Co4Pt (Immm), on the lattice of Co4Ni by DFT (r2SCAN) → net moment 1.51 μB per atom
BiIn2S4 (Imma, #74), conduction-band electrons by HSE06 with spin–orbit coupling → highest power factor over relaxation time (300 K) 0.43 ×10¹⁰ W/(m K² s), highest power factor over relaxation time (600 K) 1.2 ×10¹⁰ W/(m K² s), highest power factor over relaxation time (900 K) 2.4 ×10¹⁰ W/(m K² s)